Computed values

| Compound | Symmetry | Method | Result |
|---|---|---|---|
| TiVO4 | Pmn21, no. 31 | r²SCAN+U | mean Bader charge (Ti) 2.40 e; mean Bader charge (V) 2.23 e; mean Bader charge (O) -1.16 e |
| CrMnFe | P-3m1, no. 164 | r2SCAN meta-GGA | mean Bader charge (Cr) 0.18 e; mean Bader charge (Mn) 0.04 e; mean Bader charge (Fe) -0.22 e |